With r²SCAN+rVV10, we obtain for the cubic CaF2(110)/orthorhombic NdGaO3(100) interface a W_sep of 1.23 J/m², a shortest nearest-neighbor distance across the interface of 2.29 Å and an interface dipole of -1.26 eV. With r²SCAN+rVV10, we obtain for C2/c ZnSiO3(100) on R-3m Ge4As2Te7(0001) a W_sep of 0.518 J/m², a shortest nearest-neighbor distance across the interface of 2.63 Å and an interface dipole of 0.934 eV.